Calculated properties

LiTaS2 (P2_1/m, No. 11) | r²SCAN | cell volume V (8 atoms) 128.9 Å³
LuOBr (Pmmn, No. 59) | r²SCAN+D3(BJ) | cell volume V 135.2 Å³ | number of atoms in the cell 6
Ba3Mg6CuAg2In3 (Fmm2, No. 42) | PET-OMAD-S (machine-learned potential) | unit cell volume 1621 Å³ | number of atoms in the cell 60
wurtzite HgTe | LDA | cell volume V 133.0 Å³ | number of formula units Z 2 | volume per atom 33.24 Å³
Cu2NiF5 (C2/c) | PBE+U | volume of the conventional unit cell (Z = 4) 386.6 Å³
MoBe2C2 (P6_3/mmc, No. 194) | r²SCAN | volume of the conventional unit cell 80.80 Å³ | number of atoms in the cell 10
MgSnF4 (C2, No. 5) | rev-vdW-DF2 | unit cell volume (Z = 4) 342.7 Å³ | volume per atom 14.28 Å³
NaLi3Pt2Bi2 (R3m) | r²SCAN | unit cell volume (hexagonal axes, 48 atoms) 890.9 Å³
ScNiIrGa (I-4m2, No. 119) | r²SCAN | unit cell volume (Z = 2) 115.3 Å³ | volume per atom 14.41 Å³
LiAsBr4 (C2/c, No. 15) | r²SCAN+rVV10 | conventional cell volume (Z = 4) 647.3 Å³
α-MgCl2 (R-3m, No. 166) | PBE+D3 | conventional cell volume (hexagonal axes) 204.5 Å³ | number of atoms in the cell 9
NbCo3 (P63mc) | optB88-vdW | conventional cell volume 294.5 Å³ | number of formula units Z 6
CaPbCl4 (P4/mmm, No. 123) | SevenNet-0 (machine-learned potential) | unit cell volume (6 atoms) 165.1 Å³
Co7Pt (Fm-3m, No. 225) | PET-OMat-S (machine-learned potential) | unit cell volume (32 atoms) 371.5 Å³
TiTaSiGe (Pmmm) | PBEsol | volume of the conventional unit cell 123.3 Å³ | number of formula units Z 2
L10 NiFe (P4/mmm, No. 123) | PET-OMat-S (machine-learned potential) | unit-cell volume (2 atoms) 22.39 Å³
BaMgGe (F-43m) | PBEsol | conventional cell volume (Z = 4) 381.1 Å³
Sc2V3Ge4 (Pnma, No. 62) | r²SCAN | cell volume V (Z = 4) 577.8 Å³
CsLuTe2 (R-3m, No. 166) | r²SCAN | unit cell volume (hexagonal axes, 12 atoms) 460.3 Å³
Sc2GeSe (R-3m, No. 166) | r²SCAN | unit cell volume (hexagonal axes, Z = 3) 250.8 Å³ | volume per atom 20.90 Å³
Ti3MoAl2C2 (P3m1, No. 156) | OFR2 | conventional cell volume (Z = 1) 107.8 Å³
Na2HfO3 (P6_3/mcm, No. 193) | PBE | cell volume 159.4 Å³ | number of formula units Z 2 | volume per atom 13.28 Å³
CaMn3O6 (R3, No. 146) | r²SCAN50 | volume of the conventional unit cell (hexagonal axes, Z = 3) 316.0 Å³
Pb3SnSe3Te (Amm2, No. 38) | N12 | unit cell volume (Z = 2) 478.6 Å³ | volume per atom 29.91 Å³
rock-salt LaTe | PBE+D3 | volume of the conventional unit cell 266.1 Å³ | number of atoms in the cell 8 | volume per atom 33.27 Å³
HfSnO4 (Cmmm, No. 65) | PBE | unit cell volume 153.0 Å³ | number of atoms in the cell 12
CaY4Bi4Te (I4/mmm) | r²SCAN | unit cell volume 634.4 Å³ | number of formula units Z 2 | volume per atom 31.72 Å³
GaP2 (Pa-3, No. 205) | r²SCAN-L | volume of the conventional unit cell (12 atoms) 214.9 Å³
Mg4Zn4S7Se (P3m1, No. 156) | HSE06 | unit cell volume 347.4 Å³ | number of formula units Z 1 | volume per atom 21.71 Å³
Hf2NbTa2C5 (Imm2, No. 44) | PBE | volume of the conventional unit cell (Z = 2) 234.9 Å³
Y6CoSb2 (P-62m, No. 189) | PET-OMat-S (machine-learned potential) | unit cell volume 241.2 Å³ | number of atoms in the cell 9 | volume per atom 26.81 Å³
Al4B9 (R-3m, No. 166) | r²SCAN | unit cell volume (hexagonal axes, Z = 6) 670.8 Å³ | volume per atom 8.600 Å³